Computed values

| crystal | symmetry | case | functional | SCPH vibrational entropy S_vib at 600 K (MLIP) [J/(mol K)] | minimum T with no imaginary phonon modes (SCPH + MLIP) [K] |
|---|---|---|---|---|---|
| K2PtTe2 | Immm | temperature: 600 | PET-OMat, anharmonic (SCPH), on a structure that the potential relaxed and DFT didn't | 321.5 | 0.0 |
| Ag2Te | Pnma, orthorhombic | temperature: 600 | PET-OMat, anharmonic (SCPH), on a structure that the potential relaxed and DFT didn't | 210.6 | 660 |